Computed values

compound	space group	functional	remark	result
amorphous Si75B15Al10 oxynitride with 49% N	-	r2SCAN+rVV10	a learned potential made the glass	mass density ρ<sub>m</sub> 2.618 g/cm^3; Young's modulus E 147 GPa; mean cation coordination number 3.83; average bond length d<sub>avg</sub> 1.672 Å; E<sub>form</sub> -1.91 eV atom⁻¹
Sr<sub>6</sub>PtBi<sub>2</sub>	#189	r2SCAN+rVV10	-	mass per unit volume 5.85 g/cm^3
ErWO<sub>4</sub>Cl	#12	r²SCAN	elastically unstable	mass per unit volume 6.30 g/cm^3
amorphous In60Zn25W15 oxide	-	r2SCAN+rVV10	a learned potential made the glass	mass density ρ<sub>m</sub> 6.748 g/cm^3; Young's modulus E 96.019 GPa; mean cation coordination number 5.308; average bond length d<sub>avg</sub> 2.084 Å; E<sub>form</sub> -1.845 eV atom⁻¹
SrPd2Zn2	I4/mmm	r²SCAN	-	mass per unit volume 7.27 g/cm^3; energy above the convex hull of competing phases 16 meV atom⁻¹; E<sub>coh</sub> 3.18 eV atom⁻¹; N(E<sub>F</sub>) 0.33 per eV per atom
Ti<sub>0.5</sub>Zr<sub>0.36</sub>Si<sub>0.14</sub>O<sub>2</sub> glass	-	r2SCAN+rVV10	a learned potential made the glass	dens. 4.28 g/cm^3
Ge<sub>0.39</sub>Te<sub>0.21</sub>Se<sub>0.4</sub> glass	-	r2SCAN+rVV10	a learned potential made the glass	mass density ρ<sub>m</sub> 4.763 g/cm^3; Young's modulus E 20.743 GPa; mean coordination number ⟨r⟩ 2.767; average bond length d<sub>avg</sub> 2.483 Å; E<sub>form</sub> -0.100 eV atom⁻¹
MnFe<sub>2</sub>In<sub>3</sub>	#65	r²SCAN	-	mass per unit volume 8.271 g/cm^3; average nearest-neighbour interatomic distance 2.841 Å; cell parameter a 4.116 Å; cell parameter along the b axis 12.43 Å; unit-cell parameter c 4.011 Å; avg. NN distance at the In site (12 neighbors) 2.893 Å